Simulation summary

[r2SCAN+rVV10] orthorhombic silver(III) oxide (010)/cubic aluminum phosphide (100) interface: interface separation energy = 7.49 J/m², minimum interfacial distance = 1.55 Å, potential step due to the interface dipole = -0.47 eV
[PBEsol] Bi6GeTe3Se2 (C2/m, #12): volume = 29.4 A^3/atom
[vdW-DF2] aluminum phosphate (Cmcm, #63), Ge substitutional on P, 1 in 8: net μ_spin per cell = 1.003 μB, largest single-site spin moment (m_max) = 0.246 μB
[r2SCAN+U] RbNaNpCl6 (P-31c, #163): hull distance = 4 meV per atom, mass per unit volume = 3.01 g/cc
[PBEsol] TiTaNb2Mo4 (R-3m, #166), on the lattice of TiTaW2Mo4: intrinsic resistivity at 300 K = 8.8 μΩ cm
[r2SCAN] Sn5O2(PO4)2 (P-1, #2), (110)-oriented surface, outermost layer O, subsurface Sn: surface energy σ = 0.23 J/m²
[r2SCAN] YRu2Zn3 (P6/mmm, #191): shear modulus = 47.4 GPa, E = 127 GPa, ν = 0.34, mass per unit volume = 8.23 g/cc, bulk modulus (K) = 135 GPa, universal anisotropy index A^U = 0.73
[r2SCAN] Cs6Au4H (P4/mnc, #128): volume = 40.9 A^3/atom